Computed values

| Formula | Space group | Case | Functional | Result |
|---|---|---|---|---|
| SrAgO2 | C2/m | at 600 K | r²SCAN | frequency below which heat is carried (50%) 57 cm-1; frequency below which heat is carried (90%) 184 cm-1 |
| La$_2$MgSnN | #123 | - | r²SCAN | elastic constant (C11) 150 GPa; elastic constant (C12) 34.9 GPa; elastic constant (C13) 51.5 GPa; elastic constant (C33) 101 GPa; elastic constant (C44) 65.1 GPa; elastic constant (C66) 30.6 GPa |